DFT results

Task: estimate the hybrid DFT (HSE06) result for Mg on Dy's site in Dy2O3 [P-3m1] (remark: further charges may be stable; 4f levels left out).
Answer: (+1/-1) level relative to the valence band maximum 0.73 eV and (+1/-1) level's depth below the conduction band minimum 5.02 eV

Task: estimate the DFT (r2SCAN) result for Ra2InSbO6 [Fm-3m].
Answer: per-atom electron population of the occupied Sb(5p) states 1.1, band center ε_5p − E$_{VBM}$ of occupied Sb states -4.21 eV, per-atom electron population of the occupied O(2p) states 5.2 and band center ε_2p − E$_{VBM}$ of occupied O states -1.57 eV

Q: What does DFT (r2SCAN) give for ScMgCu$_{10}$ [Pmmm, No. 47]?
A: The DOS at E$_F$ is 0.42 per eV per atom.

Task: estimate the r2SCAN+rVV10 result for the Co$_2$Al$_9$(001) [P2$_1$/c]/InGaAs$_2$(100) [P$\bar{4}$m2] [zincblende (110)] interface (remark: this method failed a lab check: work of separation).
Answer: work of interfacial separation 1.49 J m-2

Task: estimate the hybrid DFT (HSE06) result for Sr3LuFeO6 [R-3c].
Answer: calculated minimum direct band gap 3.43 eV

Task: estimate the PET-OMat-S (machine-learned potential) result for Ta$_2$W$_3$Mo$_2$ [R$\bar{3}$m, No. 166].
Answer: formation energy -0.12 eV atom⁻¹

Task: estimate the DFT (r2SCAN) result for YBiRuO6 [P-31c].
Answer: formation energy -1.79 eV atom⁻¹

Task: estimate the DFT (r2SCAN) result for a Ge$_5$Te$_6$(01$\bar{1}$8) slab [R$\bar{3}$m, No. 166] (remark: on (01−18), nearest to Ge).
Answer: dissociative adsorption barrier of gas-phase H$_2$ (r2SCAN) 0.921 eV

Task: estimate the DFT (r2SCAN) result for LaZnZr$_2$N$_4$ [Cmcm, No. 63].
Answer: L* value 52, CIELAB red-green coordinate a* 8, colour coordinate b* -8 and metric chroma C*$_{ab}$ 11

Task: estimate the N12 result for ordered MgS$_{0.25}$Se$_{0.5}$Te$_{0.25}$ [C2, No. 5].
Answer: V/N 26.3 Å^3/atom

Q: What does hybrid DFT (HSE06) give for VNbO$_4$ [Pmma, No. 51]?
A: The calculated ε(lowest unoccupied) − ε(highest occupied) is 1.293 eV and the highest spin magnetic moment among all atomic sites is 1.772 μ_B.

Task: estimate the DFT (r2SCAN) result for La$_2$Zn$_2$SbAsO$_2$ [P4mm, No. 99] (at 300 K).
Answer: lattice thermal conductivity along the a axis 5.5 W/(m K), phonon thermal conductivity along b 5.5 W/(m K) and lattice thermal conductivity along the c axis 2.2 W/(m K)

Q: What does DFT (r2SCAN) give for Ba$_2$Ag$_4$AuGa$_3$ [P$\bar{4}$m2, No. 115]?
A: The bandwidth of hyperbolic dispersion is 0.00 eV and the average interband ε₂ between 800 and 2500 nm is 40.

Q: What does r2SCAN+rVV10 give for Cd$_2$ZnSe$_3$ [Imm2, No. 44] (at 300 K)?
A: The median MFP of heat-carrying phonons is 130 nm, the κ-weighted median phonon speed is 1.9 km/s and the median lifetime of heat-carrying phonons is 60 ps.

Task: estimate the r2SCAN with spin–orbit coupling result for positive charge carriers (holes) in CuGePS [R3m, No. 160] (remark: The undoped crystal's own electrons and holes change the coefficient by 10 μV/K or more up to 10¹⁹ per cm³ at 300 K, up to 10²⁰ at 600 K and up to 10²⁰ at 900 K, and the second set's often at heavier doping and lower temperature too. Those values, of which some even have their sign reversed, hang on the gap, and on giving electrons and holes the same relaxation time. r2SCAN usually makes a gap too narrow. HSE06 gives these bands a gap of 0.63 eV).
Answer: S at carrier concentration 1e+18 cm⁻³ and T = 900 K -84 μV K⁻¹, S at carrier concentration 1e+19 cm⁻³ and T = 900 K -77 μV K⁻¹, S at carrier concentration 1e+20 cm⁻³ and T = 900 K -1 μV K⁻¹ and S at carrier concentration 1e+21 cm⁻³ and T = 900 K 104 μV K⁻¹

Task: estimate the DFT (r2SCAN) result for K$_2$Mn$_3$S$_4$ [P2/c, No. 13].
Answer: C$_{44}$ 21.0 GPa, C$_{55}$ 15.5 GPa, C$_{66}$ 10.2 GPa, C$_{15}$ 2.3 GPa, C$_{25}$ -4.3 GPa and C$_{35}$ -3.0 GPa